Calculated properties

| compound | symmetry | theory | result |
|---|---|---|---|
| Ag$_{2}$CuSbSe$_{4}$ | I-42m | vdW-DF2 | cell volume (Z = 2) 470.4 Å³ |
| Ca$_{3}$Cl$_{3}$P | Pm-3m | PBEsol | cell volume (Z = 1) 178.1 Å³ |
| Co$_{2}$Cu$_{3}$W$_{3}$ | P-62m | r2SCAN | unit cell volume (Z = 1) 106.2 Å³; volume per atom 13.28 Å³ |
| tetragonal InTe | - | PBE | unit cell volume 537.8 Å³; number of formula units Z 8 |